Calculations on pyrite-type PtAs$_{2}$ with r2SCAN yield a total spin moment of 0.00 μB/formula unit.
Calculations on Li$_{4}$MnTe$_{3}$ [P$\bar{3}$m1] with HSE06+D3 yield a total spin moment of 0.00 μB/formula unit.
Calculations on SiHS [Fdd2] with r2SCAN yield a total spin moment of 0.00 μB/formula unit.
With r2SCAN, we obtain for B1 LaSb a total spin moment of 0.00 μB/formula unit.
Calculations on Co$_{2}$Pd$_{5}$Pt [I4/mmm] with r2SCAN (remark: another spin order may be lower) yield a total spin moment of 6.56 μB/formula unit.
Calculations on ZrFeRu$_{4}$ [F$\bar{4}$3m] with r2SCAN (remark: another spin order may be lower) yield a total spin moment of 5.74 μB/formula unit.
Calculations on L10 CoPt [P4/mmm] with PBEsol+SOC yield a total spin moment of 2.13 μB/formula unit.
Calculations on rhombohedral BiFeO3 [R3c] with revPBE (remark: in its own antiferromagnetic order) yield a total spin moment of 0.00 μB/formula unit.
With r²SCAN+rVV10, we obtain for BiSI [F$\bar{4}$3m] a total spin moment of 0.00 μB/formula unit.
Calculations on MnCl$_{2}$·4H$_{2}$O [P2$_{1}$/c] with r²SCAN+U+rVV10 yield a total spin moment of 0.00 μB/formula unit.
Calculations on K$_{2}$BiVO$_{6}$ [P2$_{1}$2$_{1}$2$_{1}$] with r2SCAN yield a total spin moment of 0.00 μB/formula unit.
Calculations on Sc$_{4}$Co$_{2}$CuZn [R$\bar{3}$m] with r2SCAN yield a total spin moment of 0.85 μB/formula unit.
With r²SCAN+U+rVV10, we obtain for Fe(NO$_{3}$)$_{2}$ [Pbca] a total spin moment of 4.00 μB/formula unit.
With r²SCAN0, we obtain for Ruddlesden-Popper SrSm$_{2}$Al$_{2}$O$_{7}$ (remark: 4f moments left out) a total spin moment of 0.00 μB/formula unit.
Calculations on V$_{3}$TaS$_{2}$Se$_{4}$Te$_{2}$ [P3m1] with r²SCAN+D3(BJ) (remark: another spin order may be lower) yield a total spin moment of 3.69 μB/formula unit.
Calculations on LiVOF [P4/mmm] with r2SCAN yield a total spin moment of 0.00 μB/formula unit.
With HSE06, we obtain for wolframite-type InTaO$_{4}$ a total spin moment of 0.00 μB/formula unit.
With r²SCAN+rVV10, we obtain for Pa$_{3}$Au$_{4}$Zn$_{2}$ [C2/m] a total spin moment of 0.00 μB/formula unit.
With PBEsol, we obtain for CaMn$_{2}$As$_{2}$ [P2$_{1}$/m] (remark: doubtful; another spin order may be lower) a total spin moment of 0.73 μB/formula unit.
Calculations on Ni15Al4Ge [P4/mmm] with r2SCAN yield a total spin moment of 3.99 μB/formula unit.
Calculations on NiO(OH) [Pmn2$_{1}$] with r2SCAN yield a total spin moment of 1.0 μB/formula unit.
Calculations on La$_{3}$SbI$_{3}$ [I4$_{1}$32] with r2SCAN yield a total spin moment of 0.00 μB/formula unit.
Calculations on MnCoSi [Pnma] with r2SCAN yield a total spin moment of 3.69 μB/formula unit.
Calculations on Na3ScZrSe5 [Cm] with vdW-DF3-opt2 yield a total spin moment of 0.00 μB/formula unit.
Calculations on Y6Al2Sn [Immm] with r2SCAN yield a total spin moment of 0.00 μB/formula unit.
With PBE, we obtain for MnFeAs [Pnma] a total spin moment of 3.8 μB/formula unit.
With HSEsol, we obtain for Li$_{2}$PbO$_{2}$ [P$\bar{1}$] a total spin moment of 0.00 μB/formula unit.
Calculations on CrB-type ThRu with r2SCAN yield a total spin moment of 0.00 μB/formula unit.
Calculations on Fe3CoB2 [Fmm2] with PBE yield a total spin moment of 6.37 μB/formula unit.
Calculations on Rb$_{6}$Na$_{2}$MnW$_{6}$O$_{24}$·12H$_{2}$O [R$\bar{3}$m] with r²SCAN+U+rVV10 (remark: the magnetic order is undecided) yield a total spin moment of 3.0 μB/formula unit.
Calculations on Co$_{2}$Al$_{3}$ [I4/mmm] with PBEsol (remark: other calculations of this phase find no net moment) yield a total spin moment of 1.02 μB/formula unit.
Calculations on LiNb$_{3}$Cl$_{8}$ [Cmce] with r2SCAN yield a total spin moment of 0.00 μB/formula unit.